Calculated properties

According to rev-vdW-DF2, a free-standing 2D crystal of MoSeTe (space group P6_3mc) (1 layer) (remark: doubtful) has a surface electron affinity of 4.39 eV.
According to r²SCAN, Sn2Al2Ra (space group I4/mmm) has a states at Fermi level with spin-orbit coupling of 0.29 per eV per atom.
According to r²SCAN, Au2Sb3 (space group R-3m) has an electrons per atom (filled shells, Au 5d) of 9.6, a band centre from the Fermi level (filled shells, Au 5d) of -4.85 eV, an electrons per atom (filled shells, Sb 5s) of 1.8, a band centre from the Fermi level (filled shells, Sb 5s) of -9.21 eV, an electrons per atom (filled shells, Sb 5p) of 3.3 and a band centre from the Fermi level (filled shells, Sb 5p) of -3.32 eV.
According to r²SCAN, Pd5AlSi (space group P4/mmm) has a nearest neighbours (Pd–Si) of 2.43 Å, a nearest neighbours (Pd–Al) of 2.75 Å and a nearest neighbours (Pd–Pd) of 2.75 Å.
According to GGA-PBEsol, LiNaSe (space group P4_2/mmc) has an elastic Debye temperature of 264.6 K.
At the r²SCAN level, BiSc2 (space group P4/nmm) shows an elastic constant (C11) of 110 GPa, an elastic constant (C12) of 51.7 GPa, an elastic constant (C13) of 34.9 GPa, an elastic constant (C33) of 151 GPa, an elastic constant (C44) of 34.1 GPa and an elastic constant (C66) of 59.8 GPa.
At the r²SCAN level, SnGaZn11 (space group C2/m) shows a states at the Fermi level per eV per atom of its element (Zn 3d) of 0.008, a states at the Fermi level per eV per atom of its element (Ga 4s) of 0.12, a states at the Fermi level per eV per atom of its element (Ga 4p) of 0.31, a states at the Fermi level per eV per atom of its element (Sn 5s) of 0.028 and a states at the Fermi level per eV per atom of its element (Sn 5p) of 0.34.
At the r2SCAN+U and HSE06 level, MgMnGa2O6 (space group R3) shows an elastic constant (C15) of 0.1 GPa.
At the r²SCAN level, Ni2Ge (space group P2_1/m) shows a nearest neighbours (Ni–Ge) of 2.32 Å.
According to r²SCAN, petedunnite (CaZnSi2O6) (space group C2/c) has a hole mass (at 6° from a) of 2.9 m_e, a hole mass (along b) of 2.9 m_e and a hole mass (at 6° from the normal to the ab plane) of 6.9 m_e.
At the r2SCAN+U level, U3PbO8 (space group P-1) shows a nearest neighbours (U–O) of 2.14 Å and a nearest neighbours (Pb–O) of 2.52 Å.
According to r2SCAN+U+rVV10, kambaldaite (NaNi4(CO3)3(OH)3·3H2O) has a formation energy of -1.34 eV/atom.
According to r2SCAN+rVV10, Be2(BO3)(OH)·H2O (space group Cc) has a mean Bader basin volume (Be) of 1.3 Å³, a mean Bader basin volume (H) of 1.7 Å³, a mean Bader basin volume (B) of 1.7 Å³ and a mean Bader basin volume (O) of 15.6 Å³.
According to r²SCAN, Al12Ru4U3 (space group P6_3/mmc) has a calculated band gap of 0.00 eV.
According to r2SCAN+rVV10, CdCsBr3 (space group P6_3/mmc) has a bulk modulus of 18 GPa.
At the r2SCAN+rVV10 level, YSb2 (space group C2/m) shows a states at the Fermi level of 0.27 per eV per atom.